Computed values

With r2SCAN+rVV10 with HSE06 band edges, we obtain for a film of TiN(100) on Bi$_{2}$Se$_{3}$O$_{10}$(11-1) (remark: this method failed a lab check: a barrier's change between two metals on one substrate) a Φ$_{Bp}$ of 4.16 eV.

Calculations on crystalline AlMo on amorphous Al2O3 with 4.5 O/nm² between them with r2SCAN with HSE06 band edges (remark: a learned potential made the glass; doubtful) yield a Φ$_{Bp}$ of 4.608 eV.

Calculations on the 4H-SiC/amorphous Ge$_{0.7}$Hf$_{0.3}$O$_{2}$ interface with r2SCAN with hybrid band edges (remark: a learned potential made the glass) yield a hole barrier height of 2.95 eV.

Calculations on crystalline W$_{3}$ZrN$_{4}$/amorphous HfO$_{2}$, interfacial oxygen 2 nm⁻² with r2SCAN with HSE06 band edges (remark: a learned potential made the glass; doubtful) yield a Φ$_{Bp}$ of 2.836 eV.